Compound  Symmetry  Method  Remark  Result
PbSiCl6  #225  PET-MAD-S 1.6 (machine-learned potential)  -  cell volume V 1048 Å³; number of atoms in the cell 32; volume per atom 32.74 Å³
Cd3ZnS3Se  #160  DFT-PBE  -  unit cell volume (hexagonal axes) 608.8 Å³; number of formula units Z 3
BaCa2Ga2Al3  P63/mmc  DFT-r2SCAN  -  unit-cell volume 388.0 Å³; number of atoms in the cell 16; volume per atom 24.25 Å³
Ti2PtSiGe  #26  DFT-r2SCAN  -  cell volume V (Z = 2) 152.1 Å³
DyRh2Ge2  #139  DFT-r2SCAN  -  volume of the unit cell (10 atoms) 173.1 Å³
LiMnGaAs2  #115  DFT-r2SCAN  -  cell volume V (Z = 1) 101.0 Å³
Sn3Se4  #166  rVV10  -  volume of the conventional unit cell (hexagonal axes) 587.0 Å³; number of atoms in the cell 21; volume per atom 27.95 Å³
AsSeI  #14  DFT-r2SCAN  -  conventional cell volume 393.8 Å³; number of atoms in the cell 12; volume per atom 32.82 Å³
Ba2ZrTiO6  Fm-3m  optB88-vdW  -  unit cell volume 557.4 Å³; number of atoms in the cell 40
BaCuGaP2  Pmc21  DFT-r2SCAN  -  cell volume 408.6 Å³; number of formula units Z 4; volume per atom 20.43 Å³
Fe2H3P3O9  #176  r²SCAN+rVV10  not the ground state  conventional cell volume (34 atoms) 397.5 Å³
As2S3  #15  r²SCAN+rVV10  -  unit cell volume 497.0 Å³; number of atoms in the cell 20